DFT results

formula, space group, case, theory, remark, result
tetragonal NaCu5V2S8, P-42m, -, DFT (r2SCAN), -, density 3.29 g/cc; energy relative to competing phases 8 meV/atom; E_coh 4.14 eV/atom
tetragonal Pd5GaAl2, I4/mmm, (114) face, DFT (r2SCAN), -, electron work function 4.8 eV
hexagonal Zr3RhPt2Al3, P-62m, -, DFT (r2SCAN), -, EFG V_zz (Al) 0.05 ×10²¹ V/m²
tetragonal BaSr4Zn, P4/mmm, -, DFT (r2SCAN), -, density 3.18 g/cc
"glassy As-Se-Te-Ge (29 at.% Se, 23 at.% Te and 17 at.% Ge, balance As)", -, -, r²SCAN+rVV10, a learned potential made the glass, density 4.76 g/cc
Rb2Cd(CO3)2, R-3m, -, DFT (r2SCAN), -, heat capacity per unit mass at constant volume and 298 K 0.471 J g⁻¹ K⁻¹
tetragonal B3N2P, I-4m2, "ε = -2.4% along [110], all other strain components zero", DFT (PBEsol), -, strain energy 7.641 meV/atom; uniaxial stress (tension positive) -13.36 GPa
La3Cu9Zn2, Immm, -, DFT (r2SCAN), -, NN Cu–Cu separation 2.45 Å; shortest Cu–Zn distance 2.53 Å; shortest La–Cu distance 2.95 Å
monoclinic Al2V4O9, C2/c, -, hybrid DFT (HSE06), -, high-frequency dielectric constant 4.79; index of refraction (n) 2.19; birefringence magnitude 0.096; sub-bandgap reflectance 0.139; electronic dipole polarizability 19.2 Å³ per formula unit
MgIn2S3, P-3m1, -, DFT (PBEsol), -, formation energy -0.8 eV/atom
CrB-type ZrAl, Cmcm, -, DFT (r2SCAN), without LO-TO splitting, highest-frequency Γ mode without LO–TO splitting 394 cm-1
inverse perovskite Ca3SnO, -, -, DFT (r2SCAN), -, specific heat capacity at room temperature 0.460 J g⁻¹ K⁻¹
DyBi2O4I, P4/mmm, N on O's site, r²SCAN with HSE06 band edges, -, 0–0 transition energy for electron capture starting from charge state 0 1.25 eV; Franck–Condon relaxation energy on electron trapping by the 0 charge state 0.86 eV; avg. phonon energy (e⁻ capture at q = 0) 38 meV; lower bound on the electron–phonon coupling strength (Huang–Rhys S) for electron capture at defect charge 0 22.8; classical ΔE_b for nonradiative electron capture at charge 0 0.04 eV
hexagonal HfRhGa, P-62m, (10-11) face, DFT (r2SCAN), -, surface energy per unit area 1.9 J m⁻²
monoclinic C13H8Cl2O, C2/c, -, r²SCAN with spin–orbit coupling, -, SOC-induced valence-band spin splitting 0.00 meV; coefficient α of the SOC-induced valence-band spin splitting 0.00 eV Å; spin-splitting energy ΔE (CB) 0.00 meV; CB spin-splitting coefficient α 0.00 eV Å
monoclinic Sc3Ru2Ga4, C2/m, 99Ru Mössbauer effect, DFT (r2SCAN), -, "δ_IS (Ru, rel. to Ru metal) -0.34 mm/s; ruthenium nuclear quadrupole coupling e²Qq 0.75 mm/s; EFG V_zz (Ru) 9.72 ×10²¹ V/m²; η of the EFG at Ru 0.46"
monoclinic Ba2Mg3In2, C2/m, -, DFT (r2SCAN), "metallic, and in good metals electrons carry most of the heat", B/G ratio 1.71; longitudinal wave velocity 3.45 km s⁻¹; shear sound velocity 1.98 km s⁻¹; average elastic wave velocity v_m 2.19 km s⁻¹; T_Debye 204 K; minimum phonon thermal conductivity 0.40 W/m-K
monoclinic CaBi4O9, P2/c, "substitutional F on the O site (F(O)), 4g position (0.27, 0.05, 0.95), host decomposition products as atomic reservoirs", r²SCAN with HSE06 band edges, further charges may be stable, formation energy at the VBM for charge state +1 -0.37 eV; formation energy at the VBM for charge state -1 2.20 eV
tetragonal SiH8, I-4m2, under 1 GPa, HSE06+D3, without LO-TO splitting, highest-frequency Γ mode without LO–TO splitting 4340 cm-1
cubic boron nitride (100) grown on monoclinic strontium germanate (11-1), -, -, r²SCAN+rVV10 with HSE06 band edges, -, valence-band edge of BN above that of SrGeO3 2.64 eV; conduction-band edge of BN above that of SrGeO3 3.17 eV
orthorhombic Bi2FeF11, Ibam, -, r²SCAN+U, -, DOS at the Fermi level (SOC included) 0.13 per eV per atom
fcc cobalt (111) on a cubic Co2MnSi (111) substrate, -, -, r²SCAN+rVV10, -, ideal work of separation 4.41 J m⁻²; shortest distance across the interface 2.18 Å; contact potential across the interface 1.01 eV
monoclinic ZrO2, P21/c, Ti–Si defect pair (Ti(Zr)–Si(Zr)), DFT (r2SCAN), some electrons of Si_Zr–Ti_Zr(-2) may be the host's own, (2-/1-) charge transition level above the VBM 4.13 eV
orthorhombic Ga3AlAs3Sb, Amm2, -, WC, doubtful: it includes the strain energy of another functional's geometry, formation energy -0.3 eV/atom
monoclinic VB2O4, C2/c, T/K = 300, r²SCAN+U, -, a-axis κ_ph within one 100 nm crystallite 19 W/m-K; intragrain lattice thermal conductivity along b for a grain size of 100 nm 21 W/m-K; lattice contribution to the thermal conductivity along c within one grain of size 100 nm 27 W/m-K
hexagonal AuNbS2, P-6m2, -, hybrid DFT (HSE06), -, calculated minimum vertical gap between the valence and conduction bands 1.23 eV; calculated band gap with SOC 0.00 eV
hexagonal Ba5Ga5Sn, P-6m2, -, DFT (r2SCAN), -, imaginary dielectric function ε_2 (interband only) at 0.5 eV 8.4; imaginary dielectric function ε_2 (interband only) at 0.75 eV 16; imaginary dielectric function ε_2 (interband only) at 1 eV 18; imaginary dielectric function ε_2 (interband only) at 1.25 eV 28; imaginary dielectric function ε_2 (interband only) at 1.5 eV 22; imaginary dielectric function ε_2 (interband only) at 2 eV 20
rhombohedral BeHg3TeS3, R3m, -, DFT (PBEsol), -, electron effective mass m* 0.07 m_0
orthorhombic CaBi2Ta2O9, Cmc21, Bi vacancy defect (Vac(Bi)), hybrid DFT (HSE06), further charges may be stable, (2+/3+) charge transition level above the VBM 0.86 eV; (2+/3+) charge transition level below the CBM 3.40 eV; (1+/2+) charge transition level above the VBM 1.11 eV; (1+/2+) charge transition level below the CBM 3.14 eV; (3-/1+) charge transition level above the VBM 1.50 eV; (3-/1+) charge transition level below the CBM 2.75 eV
hexagonal ZrCo6Ge6, P6/mmm, "(0001) face, ISPIN = 1", DFT (r2SCAN), -, electron work function 4.9 eV
tetragonal Ca2MgZn4Ge3, P-4m2, -, DFT (r2SCAN), -, volume per atom 19 A^3/atom
tetragonal Y2MnNi4As3, P-4m2, in the unit cell of Y2MnNi4P3, DFT (PBEsol), -, magnetic moment 0.3 μB/atom